DFT results

Q: What does r²SCAN with HSE06 band edges give for As vacancy in CuAu-ordered Ga2AsP (P-4m2) (in the growth that favours it most)?
A: The ΔE_f(q = -3) with the Fermi energy at the VBM is 6.86 eV.

Q: What does r2SCAN meta-GGA give for Gd₂Sn(112̄0) surface (P6₃/mmc)?
A: The surface energy σ is 0.92 J/m².

Task: estimate the r2SCAN meta-GGA result for Mg2ZrZn3 (P4/mmm).
Answer: elastic tensor component C11 106 GPa, elastic tensor component C12 64.1 GPa, elastic tensor component C13 52.9 GPa, elastic tensor component C33 103 GPa, elastic tensor component C44 74.8 GPa and elastic tensor component C66 57.4 GPa

Task: estimate the r2SCAN meta-GGA result for Ca₈Ga₂Ge (C2/m).
Answer: average Bader volume per Ca atom 19.2 Å3, average Bader volume per Ga atom 60.5 Å3 and average Bader volume per Ge atom 60.3 Å3

Q: What does r2SCAN meta-GGA give for LuScO3 (Pnma)?
A: The Fröhlich electron-phonon coupling parameter for holes is 4.55, the polaron binding energy E_p (holes) is 329 meV and the average LO phonon energy is 66 meV.

Task: estimate the r2SCAN meta-GGA result for IrTi (Cmmm).
Answer: theoretical E_g (with SOC) 0.00 eV
When IrTi (phase not stated) is measured, the band gap is 0 eV (a metal, no gap).

Task: estimate the r²SCAN+rVV10 with HSE06 band edges result for Pm-3m SrTiO3(100) on I-4 ZnGa2Se4(100).
Answer: valence band offset (SrTiO₃ relative to ZnGa₂Se₄) 1.54 eV and conduction band offset (SrTiO₃ relative to ZnGa₂Se₄) 2.44 eV

Task: estimate the r2SCAN meta-GGA result for La₂O₆Te (P2₁/c).
Answer: closest Te–O contact distance 1.91 Å and closest La–O contact distance 2.42 Å

Task: estimate the r²SCAN+rVV10 result for AgCl₂Fr (Cmcm).
Answer: closest Ag–Cl contact distance 2.51 Å and closest Fr–Cl contact distance 3.54 Å

Q: What does r²SCAN+rVV10 give for melt-quenched amorphous germanium-antimony-tellurium (40 at.% Ge, 9 at.% Sb and 51 at.% Te) (remark: a learned potential made the glass)?
A: The harmonic specific heat at 500 K is 0.235 J g⁻¹ K⁻¹ and the harmonic specific heat at 600 K is 0.236 J g⁻¹ K⁻¹.

Task: estimate the r2SCAN meta-GGA result for CoIr₆Pt (C2/m).
Answer: mean Bader effective charge Q_B of Co 0.60 e, mean Bader effective charge Q_B of Ir -0.07 e and mean Bader effective charge Q_B of Pt -0.16 e

Task: estimate the r2SCAN meta-GGA result for Ca₃Ir₂Zn₃ (Cmcm).
Answer: color coordinate L* 79, a* value 0.00, b* 0.00 and C* 1